{"formula": "CuC3N3H4Br", "sg": "P-1", "xc": "r2SCAN+rVV10", "energy above the convex hull [meV/atom]": 232, "atomisation energy per atom [eV per atom]": 4.45, "crystallographic density Dx [g/cm³]": 2.66}
{"formula": "ScNi2Si3", "sg": "I4/mmm", "xc": "r2SCAN", "strain at ultimate tensile strength (UTS) [%]": 17, "σ_ideal (tension ∥ c) [GPa]": 25.6}
{"formula": "K3TlMn2Cl9", "sg": "P-3m1", "xc": "r2SCAN+U+rVV10", "Vzz(Tl) [×10²¹ V/m²]": -5.89, "Tl quadrupolar asymmetry parameter ηQ": 0.00, "Vzz(Mn) [×10²¹ V/m²]": 0.15, "Mn quadrupolar asymmetry parameter ηQ": 0.00, "magnitude of the Mn quadrupole coupling constant [MHz]": 1.20, "maximum manganese nuclear quadrupole resonance (NQR) frequency [MHz]": 0.360}
{"formula": "K2BaNpTe4", "sg": "P2/m", "xc": "r2SCAN+rVV10", "energy offset ΔE to the next same-spin valence band [eV]": 0.13}
{"formula": "TlSe-type TlS", "case": "conduction-band electrons", "xc": "r2SCAN + SOC", "remark": "The undoped crystal's own electrons and holes change the coefficient by 10 μV/K or more up to 10¹⁸ per cm³ at 600 K and up to 10¹⁹ at 900 K, and the second set's often at heavier doping and lower temperature too. Those values hang on the gap, and on giving electrons and holes the same relaxation time. r2SCAN usually makes a gap too narrow. HSE06 gives these bands a gap of 1.04 eV", "thermopower at 900 K for a doping level of 1e+18 cm⁻³ [uV/K]": -246, "thermopower at 900 K for a doping level of 1e+19 cm⁻³ [uV/K]": -414, "thermopower at 900 K for a doping level of 1e+20 cm⁻³ [uV/K]": -251, "thermopower at 900 K for a doping level of 1e+21 cm⁻³ [uV/K]": -103}
{"formula": "Pd4AuGa", "sg": "Cmmm", "xc": "r2SCAN", "density of states at the Fermi level with spin-orbit coupling [per eV per atom]": 0.37}
{"formula": "Mg2MnN2", "sg": "C2/m", "xc": "r2SCAN", "energy above the convex hull [meV/atom]": 64, "atomisation energy per atom [eV per atom]": 3.99, "crystallographic density Dx [g/cm³]": 3.69}
{"formula": "LaYCu2Ge2", "sg": "P-3m1", "xc": "r2SCAN", "volume-specific absorption cross-section σ_abs/V of a small sphere in H₂O (400–700 nm) [μm²/μm³]": 18, "volume-specific absorption cross-section σ_abs/V of a small sphere in H₂O (700–1350 nm) [μm²/μm³]": 4.3}